Simulation summary

| compound | symmetry | method | mean linear thermal expansion coefficient at 300 K [10⁻⁶/K] | mean Grüneisen parameter at 300 K | heat capacity at constant pressure at 300 K [J/(mol K)] | entropy at 298.15 K [J/(mol K)] |
|---|---|---|---|---|---|---|
| ZrGe | Fm-3m | r2SCAN | 7.708 | 1.409 | 47.48 | 61.78 |